Formula	Symmetry	Theory	Result
Sr3Zn3Ga8	C2/m	DFT (r2SCAN)	3d orbital population per Zn atom (occupied states) 10; zinc 3d band centre (filled states only, Fermi level at zero) -7.48 eV; 4s orbital population per Ga atom (occupied states) 1.3; gallium 4s band centre (filled states only, Fermi level at zero) -6.06 eV; 4p orbital population per Ga atom (occupied states) 2.5; gallium 4p band centre (filled states only, Fermi level at zero) -2.86 eV
NH4VP2O7	P21/c	r²SCAN+U	3p orbital population per P atom (occupied states) 1.1; mean energy of the filled phosphorus 3p states measured from the valence band edge -6.83 eV; 2p orbital population per O atom (occupied states) 5.0; mean energy of the filled oxygen 2p states measured from the valence band edge -4.51 eV
Y6Zn5Ga	Cmmm	DFT (r2SCAN)	4p orbital population per Ga atom (occupied states) 2.7; gallium 4p band centre (filled states only, Fermi level at zero) -1.77 eV
SrAu2Sn2	I4/mmm	DFT (r2SCAN)	5d orbital population per Au atom (occupied states) 9.7; gold 5d band centre (filled states only, Fermi level at zero) -4.84 eV; 5s orbital population per Sn atom (occupied states) 1.6; tin 5s band centre (filled states only, Fermi level at zero) -7.21 eV; 5p orbital population per Sn atom (occupied states) 2.9; tin 5p band centre (filled states only, Fermi level at zero) -3.26 eV
FrPbBi	Imm2	r²SCAN+rVV10	6s orbital population per Pb atom (occupied states) 1.8; mean energy of the filled lead 6s states measured from the valence band edge -7.77 eV; 6p orbital population per Pb atom (occupied states) 2.5; mean energy of the filled lead 6p states measured from the valence band edge -1.59 eV; 6s orbital population per Bi atom (occupied states) 1.8; mean energy of the filled bismuth 6s states measured from the valence band edge -10.37 eV
Au4In3Si	Pmm2	DFT (r2SCAN)	5d orbital population per Au atom (occupied states) 9.6; gold 5d band centre (filled states only, Fermi level at zero) -5.10 eV; 5s orbital population per In atom (occupied states) 1.3; indium 5s band centre (filled states only, Fermi level at zero) -5.38 eV; 5p orbital population per In atom (occupied states) 2.0; indium 5p band centre (filled states only, Fermi level at zero) -4.09 eV
NH4ZnBr3	P1	r²SCAN+rVV10	4p orbital population per Br atom (occupied states) 5.6; mean energy of the filled bromine 4p states measured from the valence band edge -1.39 eV
Li3Pu3VS8	R-3m	DFT (r2SCAN)	6d orbital population per Pu atom (occupied states) 2.2; 5f orbital population per Pu atom (occupied states) 5.3; plutonium 5f band centre (filled states only, Fermi level at zero) -1.30 eV; 3d orbital population per V atom (occupied states) 3.6; vanadium 3d band centre (filled states only, Fermi level at zero) -2.02 eV; 3p orbital population per S atom (occupied states) 4.7
BaPd4Ga6	P-6m2	DFT (r2SCAN)	5p orbital population per Ba atom (occupied states) 5.9; barium 5p band centre (filled states only, Fermi level at zero) -13.21 eV; 4d orbital population per Pd atom (occupied states) 9.3; palladium 4d band centre (filled states only, Fermi level at zero) -3.42 eV; 4s orbital population per Ga atom (occupied states) 1.2; gallium 4s band centre (filled states only, Fermi level at zero) -6.15 eV
GaGeAsSe	P3m1	r²SCAN+rVV10	4s orbital population per As atom (occupied states) 1.7; mean energy of the filled arsenic 4s states measured from the valence band edge -10.74 eV; 4p orbital population per As atom (occupied states) 3.4; mean energy of the filled arsenic 4p states measured from the valence band edge -3.21 eV; 4p orbital population per Se atom (occupied states) 4.4; mean energy of the filled selenium 4p states measured from the valence band edge -3.98 eV
Hg3Te2S	Cmc21	r²SCAN+rVV10	3p orbital population per S atom (occupied states) 5.0; sulfur 3p band centre (filled states only, Fermi level at zero) -3.15 eV
InGaTe3	Cc	r²SCAN+rVV10	5s orbital population per In atom (occupied states) 1.1; mean energy of the filled indium 5s states measured from the valence band edge -6.20 eV; 5p orbital population per In atom (occupied states) 1.7; 4s orbital population per Ga atom (occupied states) 1.2; mean energy of the filled gallium 4s states measured from the valence band edge -7.17 eV; 4p orbital population per Ga atom (occupied states) 1.9
MgHfTi	Cmcm	DFT (r2SCAN)	5d orbital population per Hf atom (occupied states) 3.3; hafnium 5d band centre (filled states only, Fermi level at zero) -1.77 eV; 3d orbital population per Ti atom (occupied states) 3.0; titanium 3d band centre (filled states only, Fermi level at zero) -1.48 eV
VTe3	P21/m	r²SCAN+rVV10	3d orbital population per V atom (occupied states) 3.9; vanadium 3d band centre (filled states only, Fermi level at zero) -1.47 eV; 5s orbital population per Te atom (occupied states) 1.9; tellurium 5s band centre (filled states only, Fermi level at zero) -11.29 eV; 5p orbital population per Te atom (occupied states) 4.2; tellurium 5p band centre (filled states only, Fermi level at zero) -2.97 eV
Pt2GeSi2	P21/m	DFT (r2SCAN)	5d orbital population per Pt atom (occupied states) 8.9; platinum 5d band centre (filled states only, Fermi level at zero) -4.45 eV; 4s orbital population per Ge atom (occupied states) 1.5; germanium 4s band centre (filled states only, Fermi level at zero) -8.75 eV; 4p orbital population per Ge atom (occupied states) 2.6; germanium 4p band centre (filled states only, Fermi level at zero) -4.23 eV
Ra4RhI4	C2/m	r²SCAN+rVV10	4d orbital population per Rh atom (occupied states) 9.1; rhodium 4d band centre (filled states only, Fermi level at zero) -1.75 eV; 5p orbital population per I atom (occupied states) 5.7; iodine 5p band centre (filled states only, Fermi level at zero) -4.58 eV